Simulation summary

r²SCAN+D4 predicts that SiS2 (I4/mcm, no. 140) has an absorption edge at α = 10 μm⁻¹ of 4.607 eV, a reflectance R at λ = 589 nm of 13.41 %, an index of refraction n for 589 nm light of 2.155, a k (589 nm) of 0.000, an index of refraction n for 193 nm light of 2.217 and a k (193 nm) of 1.494.
mBEEF gives C4Se6 (P2_1/c, no. 14) an absorption edge at α = 10 μm⁻¹ of 1.790 eV, a reflectance R at λ = 589 nm of 29.64 %, an index of refraction n for 589 nm light of 3.076, a k (589 nm) of 0.934, an index of refraction n for 193 nm light of 1.960 and a k (193 nm) of 0.773.
GGA-PBEsol gives Cu2ZnSiTe4 (Ama2, no. 40) an absorption edge at α = 10 μm⁻¹ of 1.145 eV, a reflectance R at λ = 589 nm of 37.20 %, an index of refraction n for 589 nm light of 3.779, a k (589 nm) of 1.111, an index of refraction n for 193 nm light of 1.389 and a k (193 nm) of 2.288.
MVS predicts that α-V2O5 has an absorption edge at α = 10 μm⁻¹ of 2.863 eV, a reflectance R at λ = 589 nm of 18.41 %, an index of refraction n for 589 nm light of 2.503, a k (589 nm) of 0.000, an index of refraction n for 193 nm light of 2.101 and a k (193 nm) of 1.275. Measurements on it find a refractive index of 2.42.
HSE gives SnSiO4 (I41/a) an absorption edge at α = 10 μm⁻¹ of 5.354 eV, a reflectance R at λ = 589 nm of 9.699 %, an index of refraction n for 589 nm light of 1.905, a k (589 nm) of 0.000, an index of refraction n for 193 nm light of 2.127 and a k (193 nm) of 0.402.
HSE gives Mg2As2O7 (C2/m) (on the lattice of Mg2Ta2O7) an absorption edge at α = 10 μm⁻¹ of 5.615 eV, a reflectance R at λ = 589 nm of 6.881 %, an index of refraction n for 589 nm light of 1.711, a k (589 nm) of 0.000, an index of refraction n for 193 nm light of 1.955 and a k (193 nm) of 0.309.
mTASK predicts that InAl3BAs5 (R3m, no. 160) has an absorption edge at α = 10 μm⁻¹ of 2.947 eV, a reflectance R at λ = 589 nm of 24.17 %, an index of refraction n for 589 nm light of 2.931, a k (589 nm) of 0.093, an index of refraction n for 193 nm light of 2.361 and a k (193 nm) of 2.665.
DD-RSH-CAM gives SrGaTaO5 (C2/c, no. 15) an absorption edge at α = 10 μm⁻¹ of 7.277 eV, a reflectance R at λ = 589 nm of 8.739 %, an index of refraction n for 589 nm light of 1.839, a k (589 nm) of 0.000, an index of refraction n for 193 nm light of 2.224 and a k (193 nm) of 0.000.
r²SCAN gives CaBi2HfO6 (P-6m2, no. 187) an absorption edge at α = 10 μm⁻¹ of 3.155 eV, a reflectance R at λ = 589 nm of 18.58 %, an index of refraction n for 589 nm light of 2.513, a k (589 nm) of 0.062, an index of refraction n for 193 nm light of 2.097 and a k (193 nm) of 1.309.
B3LYP gives cubic antiperovskite Ca3GeO (Pm-3m) (at 1 GPa) an absorption edge at α = 10 μm⁻¹ of 1.432 eV, a reflectance R at λ = 589 nm of 33.90 %, an index of refraction n for 589 nm light of 3.393, a k (589 nm) of 1.110, an index of refraction n for 193 nm light of 1.047 and a k (193 nm) of 1.770.
HSE predicts that KAlSiO4 (I-4, no. 82) (-0.5% biaxial strain parallel to (001)) has an absorption edge at α = 10 μm⁻¹ of 8.456 eV, a reflectance R at λ = 589 nm of 3.666 %, an index of refraction n for 589 nm light of 1.474, a k (589 nm) of 0.000, an index of refraction n for 193 nm light of 1.581 and a k (193 nm) of 0.000. In the lab, unstrained KAlSiO4 (kaliophilite) shows a refractive index of 1.532 (at 589 nm, single tabulated index).
HSE predicts that Y2TaNbO8 (P2/c, no. 13) (2:2 superlattice) has an absorption edge at α = 10 μm⁻¹ of 5.737 eV, a reflectance R at λ = 589 nm of 12.47 %, an index of refraction n for 589 nm light of 2.092, a k (589 nm) of 0.000, an index of refraction n for 193 nm light of 2.897 and a k (193 nm) of 0.587.